DFT results

sodium gallium neptunium sulfide (Na4GaNp3S8) (R-3m, #166) / hybrid DFT (HSE06) / calculated bandgap energy: 0.00 eV
calcium lanthanum copper oxide (CaLa2Cu2O7) (I4/mmm, #139) / r²SCAN shifted to the HSE06 gap / static refractive index n(0): 2.98 / high-frequency dielectric constant ε∞: 8.88 / refractive index at 589 nm: 4.42 / Δn (long-wavelength limit): 0.165 / birefringence Δn at 589 nm: 1.098 / direct absorption edge (α = 1 μm⁻¹): 2.16 eV
C13H10N4S (C2/c, #15) / r²SCAN+rVV10 / electron effective mass for density of states calculations: 3.3 m₀ / Nc at 300 K: 1.5e+20 per cm³ / energy distance from the lowest conduction band to the next: 0.22 eV / mh*: 7.1 m₀ / m*_DOS,h: 9.1 m₀ / effective density of states in the valence band at 300 K: 6.9e+20 per cm³
Y2Zn16Ga intermetallic (R3m, #160) / DFT (r2SCAN) / Im ε_inter at ħω = 0.5 eV: 60 / Im ε_inter at ħω = 0.75 eV: 56 / Im ε_inter at ħω = 1 eV: 52 / Im ε_inter at ħω = 1.25 eV: 38 / Im ε_inter at ħω = 1.5 eV: 33 / Im ε_inter at ħω = 2 eV: 33
Y10In3Sn3 intermetallic (P-62m, #189), (10-11) surface plane, outermost layer Y, subsurface Y and Sn / DFT (r2SCAN) / electron work function: 3.09 eV
Ba2SrCaC4O12 (Pm) / r²SCAN+D4 / average electronic part of the relative permittivity: 2.686 / directionally averaged long-wavelength refractive index: 1.639
Fm-3m K2O(111) on Fm-3m ThO2(111) / r²SCAN+rVV10 / work of separation per unit area: 0.258 J m⁻² / shortest film–substrate distance: 2.95 Å / dipole-induced potential shift at the interface: -0.383 eV
RbCu2VS4 (Ama2) / DFT (r2SCAN) (remark: signs depend on the cell's orientation) / second-order non-linear optical coefficient d33: -9.85 pm/V / second-order non-linear optical coefficient d32: -8.78 pm/V / second-order non-linear optical coefficient d31: 6.02 pm/V